Calculated properties

1. CsCuTe3 (C2/c): r2SCAN+rVV10 Cs 5p PDOS per atom integrated over occupied states 6.0, mean energy of the filled cesium 5p states measured from the valence band edge -8.80 eV, Cu 3d PDOS per atom integrated over occupied states 9.8, mean energy of the filled copper 3d states measured from the valence band edge -2.56 eV, Te 5s PDOS per atom integrated over occupied states 1.9, mean energy of the filled tellurium 5s states measured from the valence band edge -11.28 eV
2. tetragonal Sr2Ni3RhGe4 (P-4m2, #115): r2SCAN meta-GGA Ni 3d PDOS per atom integrated over occupied states 8.9, occupied Ni 3d band centre relative to EF -1.95 eV, Rh 4d PDOS per atom integrated over occupied states 8.4, occupied Rh 4d band centre relative to EF -2.89 eV, Ge 4s PDOS per atom integrated over occupied states 1.5, occupied Ge 4s band centre relative to EF -8.82 eV
3. rhombohedral Mg2GaVO6 (R3, #146): r2SCAN meta-GGA Ga 4s PDOS per atom integrated over occupied states 0.5, mean energy of the filled gallium 4s states measured from the valence band edge -5.42 eV, Ga 4p PDOS per atom integrated over occupied states 0.8, mean energy of the filled gallium 4p states measured from the valence band edge -3.52 eV, V 3d PDOS per atom integrated over occupied states 2.8, mean energy of the filled vanadium 3d states measured from the valence band edge -3.51 eV
4. half-Heusler ThRhSb: r2SCAN+rVV10 Sb 5s PDOS per atom integrated over occupied states 1.5, mean energy of the filled antimony 5s states measured from the valence band edge -9.36 eV, Sb 5p PDOS per atom integrated over occupied states 3.4, mean energy of the filled antimony 5p states measured from the valence band edge -2.67 eV
5. Ni3(BO3)2 kotoite: r2SCAN+U Ni 3d PDOS per atom integrated over occupied states 8.2, mean energy of the filled nickel 3d states measured from the valence band edge -2.69 eV, B 2p PDOS per atom integrated over occupied states 1.0, mean energy of the filled boron 2p states measured from the valence band edge -5.68 eV, O 2p PDOS per atom integrated over occupied states 5.1, mean energy of the filled oxygen 2p states measured from the valence band edge -3.90 eV
6. double perovskite LiLa2SbO6: r2SCAN meta-GGA La 5d PDOS per atom integrated over occupied states 1.1, mean energy of the filled lanthanum 5d states measured from the valence band edge -2.09 eV, La 4f PDOS per atom integrated over occupied states 0.2, mean energy of the filled lanthanum 4f states measured from the valence band edge -1.26 eV, Sb 5s PDOS per atom integrated over occupied states 0.7, mean energy of the filled antimony 5s states measured from the valence band edge -7.05 eV
7. monoclinic K3Pa2PuSe6 (C2/m, #12): r2SCAN+rVV10 K 3p PDOS per atom integrated over occupied states 6.0, mean energy of the filled potassium 3p states measured from the valence band edge -15.16 eV, Pa 6d PDOS per atom integrated over occupied states 2.5, Pa 5f PDOS per atom integrated over occupied states 1.8, mean energy of the filled protactinium 5f states measured from the valence band edge -1.03 eV, Pu 6d PDOS per atom integrated over occupied states 1.9
8. tetragonal YPdGa5 (P4/mmm, #123): r2SCAN meta-GGA Y 4d PDOS per atom integrated over occupied states 2.4, occupied Y 4d band centre relative to EF -3.11 eV, Pd 4d PDOS per atom integrated over occupied states 9.2, occupied Pd 4d band centre relative to EF -4.45 eV, Ga 4s PDOS per atom integrated over occupied states 1.1, occupied Ga 4s band centre relative to EF -6.57 eV
9. tetragonal YGa2Ge (P4/mmm, #123): r2SCAN meta-GGA Ge 4s PDOS per atom integrated over occupied states 1.4, occupied Ge 4s band centre relative to EF -8.24 eV, Ge 4p PDOS per atom integrated over occupied states 2.6, occupied Ge 4p band centre relative to EF -3.12 eV
10. CuTe (P-3m1): r2SCAN+rVV10 Cu 3d PDOS per atom integrated over occupied states 9.7, occupied Cu 3d band centre relative to EF -3.02 eV, Te 5s PDOS per atom integrated over occupied states 1.9, occupied Te 5s band centre relative to EF -11.30 eV, Te 5p PDOS per atom integrated over occupied states 4.4, occupied Te 5p band centre relative to EF -2.94 eV
11. trigonal NiRuTeO6 (P-31c, #163): r2SCAN+U Ni 3d PDOS per atom integrated over occupied states 8.2, occupied Ni 3d band centre relative to EF -4.24 eV, Ru 4d PDOS per atom integrated over occupied states 5.8, occupied Ru 4d band centre relative to EF -3.94 eV, Te 5s PDOS per atom integrated over occupied states 0.8, occupied Te 5s band centre relative to EF -10.66 eV
12. monoclinic C5H7N3O2 (P2_1/c, #14): r2SCAN+rVV10 N 2p PDOS per atom integrated over occupied states 3.2, mean energy of the filled nitrogen 2p states measured from the valence band edge -3.79 eV
13. orthorhombic BaSrHgAs2 (Cmc2_1, #36): r2SCAN+rVV10 As 4p PDOS per atom integrated over occupied states 4.7, mean energy of the filled arsenic 4p states measured from the valence band edge -1.68 eV
14. tetragonal TaFePt6 (P4/mmm, #123): r2SCAN meta-GGA Ta 5d PDOS per atom integrated over occupied states 3.8, occupied Ta 5d band centre relative to EF -4.30 eV, Fe 3d PDOS per atom integrated over occupied states 6.3, occupied Fe 3d band centre relative to EF -4.31 eV, Pt 5d PDOS per atom integrated over occupied states 9.0, occupied Pt 5d band centre relative to EF -4.00 eV
15. triclinic C4H20MnN4O18V6 (P-1, #2): r2SCAN+U+rVV10 N 2p PDOS per atom integrated over occupied states 3.9, mean energy of the filled nitrogen 2p states measured from the valence band edge -7.76 eV, H 1s PDOS per atom integrated over occupied states 0.5, mean energy of the filled hydrogen 1s states measured from the valence band edge -6.79 eV, Mn 3d PDOS per atom integrated over occupied states 5.1, mean energy of the filled manganese 3d states measured from the valence band edge -2.09 eV
16. monoclinic SnP2O6 (C2/c, #15): r2SCAN meta-GGA O 2p PDOS per atom integrated over occupied states 4.9, mean energy of the filled oxygen 2p states measured from the valence band edge -4.42 eV
17. C14H10Br2Cu2N4 (C2/c): r2SCAN+rVV10 Cu 3d PDOS per atom integrated over occupied states 9.7, mean energy of the filled copper 3d states measured from the valence band edge -1.49 eV, C 2p PDOS per atom integrated over occupied states 2.4, mean energy of the filled carbon 2p states measured from the valence band edge -6.28 eV, N 2p PDOS per atom integrated over occupied states 3.2, mean energy of the filled nitrogen 2p states measured from the valence band edge -5.87 eV
18. C8H9NO6 (Pc): r2SCAN+rVV10 C 2p PDOS per atom integrated over occupied states 2.5, mean energy of the filled carbon 2p states measured from the valence band edge -5.40 eV, H 1s PDOS per atom integrated over occupied states 0.6, mean energy of the filled hydrogen 1s states measured from the valence band edge -6.60 eV, O 2p PDOS per atom integrated over occupied states 4.7, mean energy of the filled oxygen 2p states measured from the valence band edge -3.68 eV
19. monoclinic Na2CuHgF6 (P2_1/c, #14): r2SCAN+U Cu 3d PDOS per atom integrated over occupied states 9.1, mean energy of the filled copper 3d states measured from the valence band edge -2.77 eV, Hg 5d PDOS per atom integrated over occupied states 9.9, mean energy of the filled mercury 5d states measured from the valence band edge -4.30 eV, F 2p PDOS per atom integrated over occupied states 5.7, mean energy of the filled fluorine 2p states measured from the valence band edge -2.76 eV
20. monoclinic Ca2Pb3SnTe6 (C2/m, #12): r2SCAN+rVV10 Te 5s PDOS per atom integrated over occupied states 1.8, mean energy of the filled tellurium 5s states measured from the valence band edge -10.95 eV, Te 5p PDOS per atom integrated over occupied states 4.7, mean energy of the filled tellurium 5p states measured from the valence band edge -2.28 eV
21. K2PtCl6-type Rb2TiCl6: r2SCAN+rVV10 Rb 4p PDOS per atom integrated over occupied states 6.0, mean energy of the filled rubidium 4p states measured from the valence band edge -8.52 eV, Ti 3d PDOS per atom integrated over occupied states 2.4, Cl 3p PDOS per atom integrated over occupied states 5.5, mean energy of the filled chlorine 3p states measured from the valence band edge -1.50 eV
22. orthorhombic Rb2CdGaSb2 (Ibam, #72): r2SCAN+rVV10 Rb 4p PDOS per atom integrated over occupied states 6.0, occupied Rb 4p band centre relative to EF -12.79 eV, Cd 4d PDOS per atom integrated over occupied states 10, occupied Cd 4d band centre relative to EF -9.36 eV, Ga 4s PDOS per atom integrated over occupied states 1.5, occupied Ga 4s band centre relative to EF -5.75 eV
23. monoclinic Cu3Se2Cl2 (P2/m, #10): r2SCAN meta-GGA Cu 3d PDOS per atom integrated over occupied states 9.7, occupied Cu 3d band centre relative to EF -1.85 eV, Se 4p PDOS per atom integrated over occupied states 4.4, occupied Se 4p band centre relative to EF -4.00 eV, Cl 3p PDOS per atom integrated over occupied states 5.6, occupied Cl 3p band centre relative to EF -4.30 eV
24. triclinic C6H16Cu2N2O12 (P-1, #2): r2SCAN+rVV10 C 2p PDOS per atom integrated over occupied states 2.2, mean energy of the filled carbon 2p states measured from the valence band edge -6.11 eV, O 2p PDOS per atom integrated over occupied states 4.9, mean energy of the filled oxygen 2p states measured from the valence band edge -4.18 eV
25. MnIr5Al4 (P4/mmm): r2SCAN meta-GGA Mn 3d PDOS per atom integrated over occupied states 5.5, occupied Mn 3d band centre relative to EF -2.81 eV, Ir 5d PDOS per atom integrated over occupied states 8.2, occupied Ir 5d band centre relative to EF -3.71 eV, Al 3p PDOS per atom integrated over occupied states 2.2, occupied Al 3p band centre relative to EF -5.31 eV
26. rhombohedral Hf2SnN (R3m, #160): r2SCAN meta-GGA N 2p PDOS per atom integrated over occupied states 4.0, occupied N 2p band centre relative to EF -6.07 eV
27. monoclinic Pd8CuBi2 (C2/m, #12): r2SCAN meta-GGA Pd 4d PDOS per atom integrated over occupied states 9.4, occupied Pd 4d band centre relative to EF -2.64 eV, Cu 3d PDOS per atom integrated over occupied states 9.8, occupied Cu 3d band centre relative to EF -2.34 eV, Bi 6s PDOS per atom integrated over occupied states 1.7, occupied Bi 6s band centre relative to EF -11.55 eV
28. PdAsS (Pca21): r2SCAN meta-GGA Pd 4d PDOS per atom integrated over occupied states 9.0, occupied Pd 4d band centre relative to EF -3.89 eV, As 4s PDOS per atom integrated over occupied states 1.7, occupied As 4s band centre relative to EF -11.26 eV, As 4p PDOS per atom integrated over occupied states 3.1, occupied As 4p band centre relative to EF -4.33 eV
29. Ti2FeGa2 (I41/amd): r2SCAN meta-GGA Ti 3d PDOS per atom integrated over occupied states 2.9, occupied Ti 3d band centre relative to EF -1.84 eV, Fe 3d PDOS per atom integrated over occupied states 7.0, occupied Fe 3d band centre relative to EF -1.77 eV, Ga 4s PDOS per atom integrated over occupied states 1.2, occupied Ga 4s band centre relative to EF -7.03 eV
30. orthorhombic SnP4O11 (Cmce, #64): r2SCAN meta-GGA O 2p PDOS per atom integrated over occupied states 4.8, mean energy of the filled oxygen 2p states measured from the valence band edge -4.11 eV
31. cubic Mg2RhPd (Fm-3m, #225): r2SCAN meta-GGA Rh 4d PDOS per atom integrated over occupied states 9.0, occupied Rh 4d band centre relative to EF -1.70 eV, Pd 4d PDOS per atom integrated over occupied states 9.6, occupied Pd 4d band centre relative to EF -3.02 eV
32. monoclinic Zr2Mn2Si2C (C2/m, #12): r2SCAN meta-GGA C 2p PDOS per atom integrated over occupied states 3.3, occupied C 2p band centre relative to EF -4.10 eV